triclinic Y₂Mn₁₇C₂ (P1) by r2SCAN meta-GGA => hull distance 29 meV atom⁻¹, cohesive energy 3.80 eV per atom, electronic DOS g(EF) 0.69 per eV per atom, unrenormalised electronic heat capacity coefficient 34.0 mJ/(mol K²), ρ 6.14 g/cc
rhombohedral ordered Y₂ZnGa₀.₅Al₀.₅ (R3̄m) by r2SCAN meta-GGA => hull distance 14 meV atom⁻¹, cohesive energy 3.72 eV per atom, electronic DOS g(EF) 0.56 per eV per atom, unrenormalised electronic heat capacity coefficient 5.32 mJ/(mol K²), ρ 5.29 g/cc
monoclinic GaVO₄ (Cc) by a learned potential, harmonic, on a structure that the potential relaxed and DFT didn't => MLIP ratio of the top to the bottom of the first phonon gap (1 if gapless) 1.05, ZPE (MLIP) 76.8 meV atom⁻¹, vibrational entropy at 298 K from a machine-learning potential 126.0 J/(mol K)
cubic Sc₆Ni₁₆Ga₇ (Fm3̄m) by r2SCAN meta-GGA => hull distance 0.0 meV atom⁻¹, cohesive energy 4.64 eV per atom, electronic DOS g(EF) 0.77 per eV per atom, unrenormalised electronic heat capacity coefficient 52.8 mJ/(mol K²), ρ 7.22 g/cc
hexagonal ordered Ta₀.₅Nb₀.₅WP₂ (P6̄m2) by PBEsol+DMFT => electronic specific heat coefficient 4.160 mJ/(mol K²)
monoclinic Fe₂TiO₅ (C2/c) by a learned potential, harmonic, at constant volume, without any electrons' part, on a structure that the potential relaxed and DFT didn't => constant-volume heat capacity CV at 298 K (MLIP, harmonic approximation) 150.4 J/(mol K); vs experimental value: Fe2TiO5 (pseudobrookite, Cmcm): heat capacity 164.3 J/(mol K) (298 K)
rhombohedral RuCu₃Si₃ (R3) by PET-MAD, harmonic, on a structure that the potential relaxed and DFT didn't => MLIP ratio of the top to the bottom of the first phonon gap (1 if gapless) 1.1, ZPE (MLIP) 41.2 meV atom⁻¹, vibrational entropy at 298 K from a machine-learning potential 192.5 J/(mol K)
cubic MgZrPdIn (F4̄3m) by PBEsol+DMFT => electronic specific heat coefficient 3.932 mJ/(mol K²)
monoclinic Sr₈Ag₂Ga (Cm) by r2SCAN meta-GGA => hull distance 79 meV atom⁻¹, cohesive energy 2.21 eV per atom, electronic DOS g(EF) 0.69 per eV per atom, unrenormalised electronic heat capacity coefficient 17.7 mJ/(mol K²), ρ 3.48 g/cc
tetragonal ordered CaAu₂Ga₀.₅Al₁.₅ (P4̄m2) by r2SCAN meta-GGA => hull distance 13 meV atom⁻¹, cohesive energy 3.81 eV per atom, electronic DOS g(EF) 0.38 per eV per atom, unrenormalised electronic heat capacity coefficient 4.50 mJ/(mol K²), ρ 8.40 g/cc, ΔHf (incl. SOC) -0.691 eV per atom
tetragonal Ca₅Ga₂As (I4/mcm) by r2SCAN meta-GGA => hull distance 60 meV atom⁻¹, cohesive energy 3.04 eV per atom, electronic DOS g(EF) 0.48 per eV per atom, unrenormalised electronic heat capacity coefficient 9.12 mJ/(mol K²), ρ 3.12 g/cc
hexagonal Zr₂TiC (P6̄m2) by PBEsol+DMFT => electronic specific heat coefficient 5.880 mJ/(mol K²)
orthorhombic SiTe (Cmc2₁) by r²SCAN+rVV10 => constant-volume heat capacity at 50 K 18.0 J/(mol K), constant-volume heat capacity at 100 K 28.0 J/(mol K), constant-volume heat capacity at 200 K 39.6 J/(mol K), constant-volume heat capacity at 298 K 44.4 J/(mol K), constant-volume heat capacity at 600 K 48.4 J/(mol K), constant-volume heat capacity at 1000 K 49.4 J/(mol K)
tetragonal Ni₄IrPd₃ (I4/mmm) by r2SCAN meta-GGA => hull distance 72 meV atom⁻¹, cohesive energy 4.70 eV per atom, electronic DOS g(EF) 0.92 per eV per atom, unrenormalised electronic heat capacity coefficient 17.44 mJ/(mol K²), ρ 12.05 g/cc, ΔHf (incl. SOC) 0.052 eV per atom
hexagonal Hf₃RhIr₂Al₃ (P6̄2m) by r2SCAN meta-GGA => hull distance 1 meV atom⁻¹, cohesive energy 6.49 eV per atom, electronic DOS g(EF) 0.45 per eV per atom, unrenormalised electronic heat capacity coefficient 9.45 mJ/(mol K²), ρ 12.05 g/cc, ΔHf (incl. SOC) -0.985 eV per atom
a-N₀.₅₅Si₀.₃B₀.₁₅ (2.854 g/cm3) by r²SCAN+rVV10 (remark: a learned potential made the glass) => vibrational entropy at 300 K 1.080 k_B per atom, vibrational zero-point energy 120 meV atom⁻¹